Crystal  Symmetry  experiment  Functional  Result
wurtz-stannite Cu$_{2}$HgSiSe$_{4}$  -  -  r2SCAN  (∂E$_{g}$/∂T)_V at 300 K 0.01 meV/K; constant-volume zero-point band-gap renormalisation -26 meV; constant-volume vibrational band-gap renormalisation at 300 K -16 meV
K$_{3}$SbS$_{4}$  Cmc2$_{1}$  -  r2SCAN  (∂E$_{g}$/∂T)_V at 300 K -1.43 meV/K; constant-volume zero-point band-gap renormalisation -306 meV; constant-volume vibrational band-gap renormalisation at 300 K -589 meV
BeSnP$_{2}$  I$\bar{4}$2d  -  r2SCAN  lattice dilation term of the bandgap temperature coefficient at 300 K 0.02 meV/K; ΔE$_{g}$ from zero-point lattice expansion 13 meV; thermal expansion contribution to the band gap renormalization at 300 K (including zero-point expansion) 14 meV
rock-salt PbTe  -  electronic permittivity = 32.8 (NaCl type, 300 K)  r2SCAN  rate of change of band-gap energy with temperature at 300 K 0.03 meV/K; zero-point renormalization of the band gap -14 meV; band-gap renormalisation ΔE$_{g}$ at T = 300 K -4 meV; change in band gap from 0 to 300 K 10 meV; mean ε$_{∞}$ 23.50
In$_{7}$AlAs$_{8}$  F$\bar{4}$3m  -  r2SCAN  (∂E$_{g}$/∂T)_V at 300 K -0.20 meV/K; constant-volume zero-point band-gap renormalisation -27 meV; constant-volume vibrational band-gap renormalisation at 300 K -72 meV
InAl$_{3}$P$_{4}$  P$\bar{4}$3m  -  r2SCAN  lattice dilation term of the bandgap temperature coefficient at 300 K 0.01 meV/K; ΔE$_{g}$ from zero-point lattice expansion 6 meV; thermal expansion contribution to the band gap renormalization at 300 K (including zero-point expansion) 7 meV
Pd$_{3}$P$_{2}$S$_{8}$  P$\bar{3}$m1  -  r2SCAN  (∂E$_{g}$/∂T)_V at 300 K -0.38 meV/K; constant-volume zero-point band-gap renormalisation -80 meV; constant-volume vibrational band-gap renormalisation at 300 K -157 meV